DFT results

| crystal | space group | case | functional | result |
|---|---|---|---|---|
| TiSi2-type RuAl$_2$ | - | external pressure of 3 GPa | PET-MAD-S 1.6 (machine-learned potential) | lowest Γ-point phonon frequency excluding acoustic modes (imaginary reported as negative) 131.7 1/cm |
| Ta$_2$PtCu$_3$ | R-3m | in the Ta$_2$PtAl$_3$ lattice | PET-MAD-S 1.6 (machine-learned potential) | lowest Γ-point phonon frequency excluding acoustic modes (imaginary reported as negative) 43.13 1/cm |
| BaIrGe | P4/nmm | biaxially strained by -1.5% in the (001) plane | PBEsol | lowest Γ-point phonon frequency excluding acoustic modes (imaginary reported as negative) 66.59 1/cm |
| GeSe | R-3m | +1.2% shear strain between [1-100] and [11-20] | r2SCAN+rVV10 | lowest Γ-point phonon frequency excluding acoustic modes (imaginary reported as negative) 68.63 1/cm |
| InGa3AlSb5 | Imm2 | - | PBEsol | lowest Γ-point phonon frequency excluding acoustic modes (imaginary reported as negative) 36.50 1/cm; lattice thermal conductivity (κ$_{xx}$ + κ$_{yy}$ + κ$_{zz}$)/3 at 300 K 12.03 W/(m·K); Tr(κ$_L$)/3 at 300 K with zero isotopic mass variance 12.16 W/(m·K) |
| Cd$_4$ZnS$_4$Te | I-4m2 | - | Stillinger-Weber (force field) | lowest Γ-point phonon frequency excluding acoustic modes (imaginary reported as negative) 50.03 1/cm |
| BeHgZnS$_3$ | Imm2 | - | PET-OMat-S (machine-learned potential) | lowest Γ-point phonon frequency excluding acoustic modes (imaginary reported as negative) 37.46 1/cm |
| CaPt$_2$B$_2$C | I4/mmm | - | PBEsol | lowest Γ-point phonon frequency excluding acoustic modes (imaginary reported as negative) 103.3 1/cm; ab-plane electron-phonon resistivity at 300 K 14.64 uOhm cm; 300 K lattice-scattering resistivity along c 15.67 uOhm cm; dimensionless electron–phonon coupling λ$_{el}$-ph 0.212; average distance an electron travels between collisions at 300 K 19.87 nm |
| InAl$_3$AsSb$_3$ | R3m | - | PBEsol | lowest Γ-point phonon frequency excluding acoustic modes (imaginary reported as negative) 36.69 1/cm |
| B$_4$N$_2$PAs | R3m | ε_[11-20] = +0.8%, uniaxial | r²SCAN | lowest Γ-point phonon frequency excluding acoustic modes (imaginary reported as negative) 160.6 1/cm |
| W$_2$CoPtNi$_2$ | P4mm | - | PET-OMat-S (machine-learned potential) | lowest Γ-point phonon frequency excluding acoustic modes (imaginary reported as negative) 77.02 1/cm |
| Nb$_3$Mo$_4$Cu | I4/mmm | - | PBEsol | lowest Γ-point phonon frequency excluding acoustic modes (imaginary reported as negative) 109.5 1/cm |